Formula & Space group & Method & Remark & Result \\
\hline
Ba2P2S6 & #14 & r²SCAN+rVV10 & - & elastic constant (C46) -5.3 GPa \\
indium gallium aluminum telluride (In2GaAlTe4) & #5 & r²SCAN+rVV10 & elastically unstable & elastic constant (C46) -1.3 GPa \\
intermetallic RuRhPt2 & #160 & r2SCAN & - & elastic constant (C11) 499 GPa; elastic constant (C12) 203 GPa; elastic constant (C13) 176 GPa; elastic constant (C33) 456 GPa; elastic constant (C44) 83.8 GPa; elastic constant (C14) 19.7 GPa \\
Bi2O2(SeO4) & #68 & r2SCAN & - & elastic constant (C11) 159 GPa; elastic constant (C12) 82.0 GPa; elastic constant (C13) 64.1 GPa; elastic constant (C22) 186 GPa; elastic constant (C23) 88.5 GPa; elastic constant (C33) 176 GPa \\
iron gallium nitride (Fe7GaN2) & #225 & r2SCAN & - & elastic constant (C11) 341 GPa; elastic constant (C12) 124 GPa; elastic constant (C44) 52.4 GPa \\
hafnium zirconium oxide (Hf3ZrO8) & #2 & r2SCAN & - & elastic constant (C11) 339 GPa; elastic constant (C12) 95.3 GPa; elastic constant (C13) 179 GPa; elastic constant (C22) 273 GPa; elastic constant (C23) 170 GPa; elastic constant (C33) 421 GPa \\
intermetallic ScHfRuCu & #99 & r2SCAN & - & elastic constant (C11) 251 GPa; elastic constant (C12) 95.2 GPa; elastic constant (C13) 90.3 GPa; elastic constant (C33) 194 GPa; elastic constant (C44) 59.4 GPa; elastic constant (C66) 64.2 GPa \\
praseodymium gold germanide (PrAuGe) & #186 & r2SCAN & - & elastic constant (C11) 179 GPa; elastic constant (C12) 74.8 GPa; elastic constant (C13) 64.8 GPa; elastic constant (C33) 95.4 GPa; elastic constant (C44) 47.1 GPa \\
HfZr2Ni4Bi4 & I-42m & r2SCAN & - & elastic constant (C11) 194 GPa; elastic constant (C12) 62.7 GPa; elastic constant (C13) 62.3 GPa; elastic constant (C33) 188 GPa; elastic constant (C44) 52.9 GPa; elastic constant (C66) 58.9 GPa \\
C9H4Cl3IO & P-1 & r²SCAN+rVV10 & - & elastic constant (C44) 7.9 GPa; elastic constant (C55) 9.0 GPa; elastic constant (C66) 5.6 GPa; elastic constant (C14) -0.3 GPa; elastic constant (C15) 1.6 GPa; elastic constant (C16) 0.7 GPa \\
NaInSi2O6 clinopyroxene & - & r2SCAN & - & elastic constant (C11) 176 GPa; elastic constant (C12) 83.8 GPa; elastic constant (C13) 57.1 GPa; elastic constant (C22) 158 GPa; elastic constant (C23) 68.2 GPa; elastic constant (C33) 263 GPa \\
intermetallic La2PdZn2 & #12 & r2SCAN & - & elastic constant (C46) 5.1 GPa \\